{"formula": "EuRu4P12", "sg": "Im-3", "xc": "DFT-r2SCAN", "NN P–P separation [Å]": 2.28, "distance between the nearest ruthenium and phosphorus atoms [Å]": 2.36, "distance between the nearest europium and phosphorus atoms [Å]": 3.12}
{"formula": "orthorhombic Ti3Ni5", "sg": "Ibam", "xc": "DFT-r2SCAN", "distance between the nearest titanium and nickel atoms [Å]": 2.43}
{"formula": "LiCr2(PO4)3", "sg": "Cc", "xc": "r2SCAN+U", "distance between the nearest phosphorus and oxygen atoms [Å]": 1.51, "distance between the nearest chromium and oxygen atoms [Å]": 1.85, "distance between the nearest lithium and oxygen atoms [Å]": 2.09}
{"formula": "Y2IrPdGa4", "sg": "Amm2", "xc": "DFT-r2SCAN", "NN Ga–Ga separation [Å]": 2.58, "distance between the nearest iridium and gallium atoms [Å]": 2.61, "distance between the nearest palladium and gallium atoms [Å]": 2.62, "distance between the nearest yttrium and iridium atoms [Å]": 2.92, "distance between the nearest yttrium and palladium atoms [Å]": 2.92}
{"formula": "orthorhombic Pu4C2Cl5", "sg": "Immm", "xc": "DFT-r2SCAN", "NN C–C separation [Å]": 1.41, "distance between the nearest plutonium and carbon atoms [Å]": 2.29, "distance between the nearest plutonium and chlorine atoms [Å]": 2.86}
{"formula": "monoclinic Ca2PuRuO6", "sg": "P2_1/c", "xc": "r2SCAN+U", "distance between the nearest ruthenium and oxygen atoms [Å]": 1.97, "distance between the nearest plutonium and oxygen atoms [Å]": 2.18, "distance between the nearest calcium and oxygen atoms [Å]": 2.34}
{"formula": "monoclinic LaCeRu2Sn2", "sg": "Cm", "xc": "DFT-r2SCAN", "distance between the nearest cerium and ruthenium atoms [Å]": 2.23, "distance between the nearest lanthanum and ruthenium atoms [Å]": 2.64, "distance between the nearest ruthenium and tin atoms [Å]": 2.68}
{"formula": "monoclinic SrAgScSe3", "sg": "C2/m", "xc": "DFT-r2SCAN", "distance between the nearest silver and selenium atoms [Å]": 2.61, "distance between the nearest scandium and selenium atoms [Å]": 2.74, "distance between the nearest strontium and selenium atoms [Å]": 3.05}
{"formula": "cubic Ba2ScZrSe6", "sg": "Fm-3m", "xc": "r2SCAN+rVV10", "distance between the nearest scandium and selenium atoms [Å]": 2.60, "distance between the nearest zirconium and selenium atoms [Å]": 2.62, "distance between the nearest barium and selenium atoms [Å]": 3.69}
{"formula": "monoclinic Pa2C2S", "sg": "C2/c", "xc": "DFT-r2SCAN", "NN C–C separation [Å]": 1.40, "distance between the nearest protactinium and carbon atoms [Å]": 2.23, "distance between the nearest protactinium and sulfur atoms [Å]": 2.86}
{"formula": "FeRh5Ga4", "sg": "P4/mmm", "xc": "DFT-r2SCAN", "distance between the nearest rhodium and gallium atoms [Å]": 2.57, "distance between the nearest iron and rhodium atoms [Å]": 2.60}
{"formula": "cubic Cs2KUCl6", "sg": "Fm-3m", "xc": "r2SCAN+U", "distance between the nearest uranium and chlorine atoms [Å]": 2.75, "distance between the nearest potassium and chlorine atoms [Å]": 2.97, "distance between the nearest cesium and chlorine atoms [Å]": 4.04}
{"formula": "monoclinic Ag2Ga4Al3", "sg": "C2/m", "xc": "DFT-r2SCAN", "NN Ga–Ga separation [Å]": 2.51, "distance between the nearest gallium and aluminum atoms [Å]": 2.67, "distance between the nearest silver and gallium atoms [Å]": 2.69, "distance between the nearest silver and aluminum atoms [Å]": 2.73}
{"formula": "tetragonal Co2MnSn", "sg": "P4/mmm", "xc": "DFT-r2SCAN", "distance between the nearest cobalt and manganese atoms [Å]": 2.59, "distance between the nearest cobalt and tin atoms [Å]": 2.59}
{"formula": "tetragonal Ti5Pd", "sg": "P4/mmm", "xc": "DFT-r2SCAN", "distance between the nearest titanium and palladium atoms [Å]": 2.73, "NN Ti–Ti separation [Å]": 2.80}
{"formula": "cubic Cu6IrO8Br", "sg": "Fm-3m", "xc": "DFT-r2SCAN", "distance between the nearest copper and oxygen atoms [Å]": 1.92, "distance between the nearest iridium and oxygen atoms [Å]": 2.12, "distance between the nearest copper and bromine atoms [Å]": 3.21}